Computed values

When monoclinic Br2 Cl4 K2 U1 (space group C2/m, #12) is calculated with r²SCAN+U shifted to the HSE06 gap, the direct-transition absorption onset at α = 1 × 10⁴ cm⁻¹ is 3.67 eV, the computed absorption onset relative to the band gap is 0.52 eV, the coefficient of direct absorption for 589 nm light is 0.00 per μm and the theoretical maximum power conversion efficiency of a 0.5 μm thick solar cell from direct absorption is 0.4 %.
When CaInGaF6 (space group P312) is calculated with r²SCAN shifted to the HSE06 gap, the direct-transition absorption onset at α = 1 × 10⁴ cm⁻¹ is 5.06 eV, the computed absorption onset relative to the band gap is 0.21 eV, the direct-transition absorption onset at α = 10 × 10⁴ cm⁻¹ is 5.14 eV, the coefficient of direct absorption for 589 nm light is 0.00 per μm and the theoretical maximum power conversion efficiency of a 0.5 μm thick solar cell from direct absorption is 0.0 %.
When monoclinic Fe2 K2 O5 Rb4 (space group C2/m, #12) is calculated with r²SCAN+U shifted to the HSE06 gap, the direct-transition absorption onset at α = 1 × 10⁴ cm⁻¹ is 3.06 eV, the computed absorption onset relative to the band gap is 0.40 eV, the direct-transition absorption onset at α = 10 × 10⁴ cm⁻¹ is 3.83 eV, the coefficient of direct absorption for 589 nm light is 0.00 per μm and the theoretical maximum power conversion efficiency of a 0.5 μm thick solar cell from direct absorption is 4.3 %.
We ran r²SCAN+rVV10 shifted to the HSE06 gap on monoclinic Br2 Er1 I1 (space group C2/m, #12) (remark: 4f levels left out) and found that its direct-transition absorption onset at α = 1 × 10⁴ cm⁻¹ is 4.62 eV, its computed absorption onset relative to the band gap is 0.38 eV, its direct-transition absorption onset at α = 10 × 10⁴ cm⁻¹ is 4.75 eV, its coefficient of direct absorption for 589 nm light is 0.00 per μm and its theoretical maximum power conversion efficiency of a 0.5 μm thick solar cell from direct absorption is 0.0 %.
When cuspidine-type Sr4Si2O7F2 is calculated with r²SCAN shifted to the HSE06 gap, the direct-transition absorption onset at α = 1 × 10⁴ cm⁻¹ is 6.73 eV, the computed absorption onset relative to the band gap is 0.64 eV, the direct-transition absorption onset at α = 10 × 10⁴ cm⁻¹ is 7.55 eV, the coefficient of direct absorption for 589 nm light is 0.00 per μm and the theoretical maximum power conversion efficiency of a 0.5 μm thick solar cell from direct absorption is 0.0 %.
When rhombohedral Ba1 Br8 Cd3 (space group R-3m, #166) is calculated with r²SCAN+rVV10 shifted to the HSE06 gap, the direct-transition absorption onset at α = 1 × 10⁴ cm⁻¹ is 3.87 eV, the computed absorption onset relative to the band gap is 0.15 eV, the direct-transition absorption onset at α = 10 × 10⁴ cm⁻¹ is 4.78 eV, the coefficient of direct absorption for 589 nm light is 0.00 per μm and the theoretical maximum power conversion efficiency of a 0.5 μm thick solar cell from direct absorption is 0.2 %.
When monoclinic O2 S2 Sn1 Sr2 (space group C2/m, #12) is calculated with r²SCAN shifted to the HSE06 gap, the direct-transition absorption onset at α = 1 × 10⁴ cm⁻¹ is 3.84 eV, the computed absorption onset relative to the band gap is 0.36 eV, the direct-transition absorption onset at α = 10 × 10⁴ cm⁻¹ is 4.16 eV, the coefficient of direct absorption for 589 nm light is 0.00 per μm and the theoretical maximum power conversion efficiency of a 0.5 μm thick solar cell from direct absorption is 0.3 %.
We ran r²SCAN+rVV10 shifted to the HSE06 gap on tetragonal C8H6ClNO3 (space group P4_3, #78) and found that its direct-transition absorption onset at α = 1 × 10⁴ cm⁻¹ is 5.35 eV, its computed absorption onset relative to the band gap is 0.20 eV, its direct-transition absorption onset at α = 10 × 10⁴ cm⁻¹ is 5.55 eV, its coefficient of direct absorption for 589 nm light is 0.00 per μm and its theoretical maximum power conversion efficiency of a 0.5 μm thick solar cell from direct absorption is 0.0 %.
We ran r²SCAN shifted to the HSE06 gap on CsLi3Y2S5 (space group Cmcm) and found that its direct-transition absorption onset at α = 1 × 10⁴ cm⁻¹ is 4.01 eV, its computed absorption onset relative to the band gap is 0.48 eV, its direct-transition absorption onset at α = 10 × 10⁴ cm⁻¹ is 4.44 eV, its coefficient of direct absorption for 589 nm light is 0.00 per μm and its theoretical maximum power conversion efficiency of a 0.5 μm thick solar cell from direct absorption is 0.1 %.
When orthorhombic In1 K2 Na3 O4 (space group Pnnm, #58) is calculated with r²SCAN shifted to the HSE06 gap, the direct-transition absorption onset at α = 1 × 10⁴ cm⁻¹ is 3.53 eV, the computed absorption onset relative to the band gap is 0.02 eV, the direct-transition absorption onset at α = 10 × 10⁴ cm⁻¹ is 4.06 eV, the coefficient of direct absorption for 589 nm light is 0.00 per μm and the theoretical maximum power conversion efficiency of a 0.5 μm thick solar cell from direct absorption is 1.1 %.
We ran r²SCAN shifted to the HSE06 gap on orthorhombic O7 Sc3 Ta1 (space group Cmcm, #63) and found that its direct-transition absorption onset at α = 1 × 10⁴ cm⁻¹ is 5.17 eV, its computed absorption onset relative to the band gap is 0.44 eV, its direct-transition absorption onset at α = 10 × 10⁴ cm⁻¹ is 5.44 eV, its coefficient of direct absorption for 589 nm light is 0.00 per μm and its theoretical maximum power conversion efficiency of a 0.5 μm thick solar cell from direct absorption is 0.0 %.
We ran r²SCAN shifted to the HSE06 gap on CsThReN4 (space group P21/m) and found that its direct-transition absorption onset at α = 1 × 10⁴ cm⁻¹ is 3.57 eV, its computed absorption onset relative to the band gap is 0.20 eV, its direct-transition absorption onset at α = 10 × 10⁴ cm⁻¹ is 3.74 eV, its coefficient of direct absorption for 589 nm light is 0.00 per μm and its theoretical maximum power conversion efficiency of a 0.5 μm thick solar cell from direct absorption is 1.0 %.